Computed values

monoclinic Hg<sub>7</sub>CdZn<sub>24</sub>Se<sub>32</sub> in Cm was studied in HSEsol, where its magnetic moment equals 0.00 μB/formula unit.